Computed values

C17H14ClNO5 [P-1]
functional: HSE06
calculated band gap: 3.21 eV